Calculated properties

intermetallic Zn5Cu4 (I4/mmm), at 16 gigapascals by r²SCAN -> ΔV/V -9.383 %